With r2SCAN meta-GGA, we obtain for AuBa$_{2}$N (R3m, No. 160) a conventional cell volume (hexagonal axes, 12 atoms) of 336.9 Å³ and a volume per atom of 28.07 Å³.

Calculations on Hf$_{5}$Zn (P-62m, No. 189) with HSE06 hybrid DFT yield a conventional cell volume (6 atoms) of 128.9 Å³ and a volume per atom of 21.48 Å³.

Calculations on GeIn$_{4}$S$_{3}$ (I4/mmm, No. 139) with r²SCAN+SOC yield a conventional cell volume of 353.7 Å³ and a number of atoms in the cell of 16.

With HSE06 hybrid DFT, we obtain for Ga3AlP2As2 (Cm) a conventional cell volume (16 atoms) of 346.4 Å³ and a volume per atom of 21.65 Å³.